Al9Co4Y11 in Cmmm
functional: DFT-r2SCAN
electrons per atom (filled shells, Y 4d): 2.2
band centre from the Fermi level (filled shells, Y 4d): -1.86 eV
electrons per atom (filled shells, Co 3d): 7.9
band centre from the Fermi level (filled shells, Co 3d): -1.66 eV
electrons per atom (filled shells, Al 3p): 2.3
band centre from the Fermi level (filled shells, Al 3p): -2.03 eV

AuRhSe2 in R-3m
functional: DFT-r2SCAN
electrons per atom (filled shells, Au 5d): 9.6
band centre from the valence band top (filled shells, Au 5d): -3.24 eV
electrons per atom (filled shells, Rh 4d): 8.0
band centre from the valence band top (filled shells, Rh 4d): -2.63 eV
electrons per atom (filled shells, Se 4p): 4.4
band centre from the valence band top (filled shells, Se 4p): -3.76 eV

Ga3Ru3Sc2 in Pmmm
functional: DFT-r2SCAN
electrons per atom (filled shells, Sc 3d): 1.9
band centre from the Fermi level (filled shells, Sc 3d): -2.42 eV
electrons per atom (filled shells, Ru 4d): 7.5
band centre from the Fermi level (filled shells, Ru 4d): -2.12 eV
electrons per atom (filled shells, Ga 4s): 1.1
band centre from the Fermi level (filled shells, Ga 4s): -7.07 eV

BaLaReN4 in P21/m
functional: DFT-r2SCAN
electrons per atom (filled shells, Ba 5p): 6.0
band centre from the valence band top (filled shells, Ba 5p): -11.61 eV
electrons per atom (filled shells, La 5d): 1.4
band centre from the valence band top (filled shells, La 5d): -2.14 eV
electrons per atom (filled shells, La 4f): 0.2
band centre from the valence band top (filled shells, La 4f): -1.14 eV

Er2O13Te5 in P-1
functional: r2SCAN+rVV10
electrons per atom (filled shells, O 2p): 5.0
band centre from the valence band top (filled shells, O 2p): -2.72 eV

CsF4H5I2O6 in P2_1/c
functional: DFT-r2SCAN
electrons per atom (filled shells, Cs 5p): 6.0
band centre from the valence band top (filled shells, Cs 5p): -5.27 eV
electrons per atom (filled shells, H 1s): 0.4
band centre from the valence band top (filled shells, H 1s): -7.25 eV
electrons per atom (filled shells, I 5p): 2.1
band centre from the valence band top (filled shells, I 5p): -4.91 eV

ordered In0.25Ga0.625Al0.125 in P-1
functional: DFT-r2SCAN
electrons per atom (filled shells, In 5s): 1.2
band centre from the Fermi level (filled shells, In 5s): -4.77 eV
electrons per atom (filled shells, In 5p): 1.6
band centre from the Fermi level (filled shells, In 5p): -3.90 eV
electrons per atom (filled shells, Ga 4s): 1.2
band centre from the Fermi level (filled shells, Ga 4s): -5.75 eV

Cl8Fe2Ni in C2/m
functional: r2SCAN+U+rVV10
electrons per atom (filled shells, Ni 3d): 8.3
band centre from the valence band top (filled shells, Ni 3d): -3.02 eV
electrons per atom (filled shells, Fe 3d): 5.8
band centre from the valence band top (filled shells, Fe 3d): -5.25 eV
electrons per atom (filled shells, Cl 3p): 5.5
band centre from the valence band top (filled shells, Cl 3p): -1.62 eV

MgPS4Tl in P2_1/m
functional: DFT-r2SCAN
electrons per atom (filled shells, Tl 6s): 1.9
band centre from the valence band top (filled shells, Tl 6s): -4.03 eV
electrons per atom (filled shells, Tl 6p): 0.8
electrons per atom (filled shells, P 3p): 2.8
electrons per atom (filled shells, S 3p): 4.7
band centre from the valence band top (filled shells, S 3p): -2.26 eV

Ba2HO3Sc in P4/nmm
functional: DFT-r2SCAN
electrons per atom (filled shells, Ba 5p): 5.9
band centre from the valence band top (filled shells, Ba 5p): -10.79 eV
electrons per atom (filled shells, Sc 3d): 1.3
band centre from the valence band top (filled shells, Sc 3d): -1.79 eV
electrons per atom (filled shells, O 2p): 5.2
band centre from the valence band top (filled shells, O 2p): -1.33 eV

C8H8BrNO2 in P21/c
functional: r2SCAN+rVV10
electrons per atom (filled shells, C 2p): 2.6
band centre from the valence band top (filled shells, C 2p): -4.57 eV
electrons per atom (filled shells, H 1s): 0.7
band centre from the valence band top (filled shells, H 1s): -4.68 eV
electrons per atom (filled shells, O 2p): 4.3
band centre from the valence band top (filled shells, O 2p): -3.33 eV

CuFeGe2Y in I-4m2
functional: DFT-r2SCAN
electrons per atom (filled shells, Ge 4s): 1.4
band centre from the Fermi level (filled shells, Ge 4s): -9.42 eV
electrons per atom (filled shells, Ge 4p): 3.2
band centre from the Fermi level (filled shells, Ge 4p): -3.53 eV

CsPSe3Te in C2/m
functional: r2SCAN+rVV10
electrons per atom (filled shells, Cs 5p): 6.0
band centre from the valence band top (filled shells, Cs 5p): -8.09 eV
electrons per atom (filled shells, P 3p): 3.0
electrons per atom (filled shells, Te 5s): 1.9
band centre from the valence band top (filled shells, Te 5s): -11.06 eV
electrons per atom (filled shells, Te 5p): 4.0

O8Pa3Pu in Pm-3m
functional: r2SCAN+U
electrons per atom (filled shells, Pu 5f): 5.2
band centre from the Fermi level (filled shells, Pu 5f): -1.76 eV
electrons per atom (filled shells, O 2p): 4.6
band centre from the Fermi level (filled shells, O 2p): -5.84 eV

Bi3Ca2O2Sc4 in I4/mmm
functional: DFT-r2SCAN
electrons per atom (filled shells, O 2p): 5.1
band centre from the Fermi level (filled shells, O 2p): -5.94 eV

LaLiO6SrTe in F-43m
functional: DFT-r2SCAN
electrons per atom (filled shells, Te 5p): 1.2
band centre from the valence band top (filled shells, Te 5p): -5.00 eV
electrons per atom (filled shells, O 2p): 5.1
band centre from the valence band top (filled shells, O 2p): -2.06 eV